DFT results

V₂YDyO₈ (space group I-4m2)
functional: GGA-PBEsol
formation energy: -3.05 eV/atom

SnZn₃Mg₈Te₁₂ (space group P1)
functional: r2SCAN+rVV10
bulk modulus: 33 GPa

PaCeRb₂Te₄ (space group P2/m)
functional: r2SCAN+rVV10
electrons per atom (filled shells, Rb 4p): 6.0
band centre from the Fermi level (filled shells, Rb 4p): -12.66 eV
electrons per atom (filled shells, Ce 5d): 1.8
electrons per atom (filled shells, Ce 4f): 1.3
band centre from the Fermi level (filled shells, Ce 4f): -0.86 eV
electrons per atom (filled shells, Pa 6d): 2.3

AlMo₂V₅ (space group I4/mmm)
functional: r²SCAN
bulk modulus: 207 GPa

Na2SrPbBr6 (space group R3)
functional: GGA-PBEsol
bulk modulus: 19 GPa

Ta₂CrO₅N (space group P1)
functional: r2SCAN+U
electrons per atom (filled shells, N 2p): 4.1
band centre from the valence band top (filled shells, N 2p): -2.43 eV

Ni2Ag2In5Bi (space group P3m1), -1.5% biaxial strain in the (0001) plane
functional: r²SCAN
density of states within about 0.2 eV of the Fermi level: 0.457 states/eV per atom
mean in-plane stress, positive in tension: -1.871 GPa

Ga₂RhSc₂ (space group C2/m)
functional: r²SCAN
bulk modulus: 103 GPa

NbSeS (space group P-6m2)
functional: r2SCAN+rVV10
states at the Fermi level: 0.46 per eV per atom

Al₅Ir₆Nb (space group Immm)
functional: r²SCAN
plasma frequency: 4.60 eV
rms Fermi velocity: 7.02 ×10⁵ m/s
resistivity times mean free path: 16.8 ×10⁻¹⁶ Ω m²
lowest plasma frequency: 2.21 eV
highest plasma frequency: 7.13 eV
resistivity times mean free path along best axis: 7.13 ×10⁻¹⁶ Ω m²

orthorhombic lanthanum scandate (100) deposited on cubic silicon (110)
functional: r2SCAN+rVV10 with HSE06 band edges
valence offset (film less substrate): -3.38 eV
conduction offset (film less substrate): 1.35 eV
experiment: the interface of Si with LaScO3 (amorphous): valence band offset = 2.5 eV (Si's edge is the higher, film, internal photoemission and photoconductivity), conduction band offset = 2 eV (LaScO3's edge is the higher, film, internal photoemission and photoconductivity)

Cu₅AgP (space group P4/mmm)
functional: r²SCAN
volume: 13.2 Å³/atom

Ti5AuAl2 (space group I4/mmm)
functional: r²SCAN
mean Bader basin volume (Ti): 13.1 Å³
mean Bader basin volume (Au): 27.6 Å³
mean Bader basin volume (Al): 19.7 Å³

AlZn₂O₂N (space group Cmc2₁)
functional: AFQMC on cohesion (against r2SCAN)
correction by AFQMC to the cohesive energy: 0.00 eV per atom

K₂N₂Se (space group C2/c)
functional: r2SCAN+rVV10
volume: 23.5 Å³/atom

La3O3Se (space group R-3)
functional: r²SCAN
bulk modulus: 84 GPa

Al₂CaSi₂ (space group P-3m1)
functional: r²SCAN
shear modulus: 47.0 GPa
Young's modulus: 114 GPa
Poisson ratio: 0.21
density: 2.37 g/cm³
hydrostatic bulk modulus: 65.6 GPa
universal anisotropy index: 0.27

BiKCs₂ (space group P6₃/mmc)
functional: r2SCAN+rVV10
energy above hull: 11 meV/atom
cohesive energy: 1.79 eV/atom
density: 4.13 g/cm³
formation energy with spin-orbit coupling: -0.530 eV/atom

C₇H₁₀Al₃FNO₁₂P₃ (space group P-1)
functional: r2SCAN+rVV10
gap slope with pressure: 72.8 meV/GPa
calculated gap slope with log volume: -3.59 eV
calculated least direct gap slope with log volume: -3.42 eV
hydrostatic bulk modulus: 49.3 GPa

GaVF6 (space group R-3)
functional: r2SCAN+U
elastic constant (C11): 81.1 GPa
elastic constant (C12): -19.3 GPa
elastic constant (C13): 34.2 GPa
elastic constant (C33): 124 GPa
elastic constant (C44): 67.0 GPa
elastic constant (C14): -31.3 GPa

Mg3Sb2 (space group P-3m1), (0001) surface, ending in half a plane of Mg over Sb, from the bulk band edges
functional: HSE
surface ionization energy: 3.79 eV
experiment: Mg3Sb2 (P-3m1): surface ionisation energy = 3.8 eV (photoemission threshold)

InPd₅ (space group P-6m2), keeping the Ag₅In lattice
functional: LDA
density of states within about 0.2 eV of the Fermi level: 1.784 states/eV per atom

CsNiScF6 (space group Imma)
functional: r2SCAN+U
electron mass (along b): 15 m_e
electron mass (along c): 26 m_e

BiSb3Te6 (space group R-3m), Bi vacancy, in the growth that favours it most
functional: r2SCAN+rVV10 with HSE06 band edges
formation energy with Fermi level at valence band top (charge +1): 1.24 eV
formation energy with Fermi level at valence band top (charge 0): 0.87 eV
formation energy with Fermi level at valence band top (charge -1): 0.87 eV
formation energy with Fermi level at valence band top (charge -2): 0.88 eV
formation energy with Fermi level at valence band top (charge -3): 0.89 eV